Computed values

[r²SCAN+rVV10] AgAuTe2Se2 (space group P2/c): conventional cell volume (12 atoms) = 309.4 Å³
[optB88-vdW] ordered Ba0.5Ca0.5As6 (space group Pm): unit cell volume = 358.4 Å³, number of atoms in the cell = 14
[PET-OMat-S (machine-learned potential)] α-gallium(III) nitride: unit cell volume = 47.02 Å³, number of atoms in the cell = 4, volume per atom = 11.75 Å³
[r²SCAN] CsCuS6 (space group P-1): unit cell volume = 837.1 Å³, number of formula units Z = 4
[SevenNet-l3i5 (machine-learned potential)] hafnium orthosilicate (HfSiO4) (space group F-43m): volume of the unit cell = 561.2 Å³, number of atoms in the cell = 24
[r²SCAN] Zn3IrSn8 (space group Pm-3m): volume of the conventional unit cell (Z = 1) = 287.2 Å³, volume per atom = 23.93 Å³
[r²SCAN] AlB2-type niobium diboride: unit cell volume = 27.68 Å³, number of formula units Z = 1, volume per atom = 9.226 Å³
[DFT-LDA] 3R-molybdenum disulphide (space group R3m): volume of the conventional unit cell (hexagonal axes) = 151.6 Å³, number of formula units Z = 3
[r²SCAN] MnO2 (space group I41/amd): volume of the unit cell = 121.4 Å³, number of atoms in the cell = 12
[PET-OMAD-S (machine-learned potential)] Mg2ScAl (space group P4/mmm): cell volume V = 81.02 Å³, number of atoms in the cell = 4
[PET-MAD-S 1.6+D3(BJ) (machine-learned potential)] In7AlSb8 (space group F-43m): cell volume V = 2157 Å³, number of formula units Z = 4
[r²SCAN] CuZnGa4 (space group Pmma): unit cell volume = 193.4 Å³, number of atoms in the cell = 12
[PET-OMat-S+D3(BJ) (machine-learned potential)] Sb2S2BrI (space group Pmn21): unit cell volume = 330.0 Å³, number of formula units Z = 2, volume per atom = 27.50 Å³
[r²SCAN] CuVO3 (space group Im-3): volume of the unit cell (40 atoms) = 375.2 Å³, volume per atom = 9.381 Å³
[HSE] zinc orthovanadate (Zn3V2O8) (space group C2/m): unit cell volume (Z = 2) = 327.2 Å³
[EAM (force field)] NiCoAl (space group F-43m): volume of the unit cell = 159.5 Å³, number of atoms in the cell = 12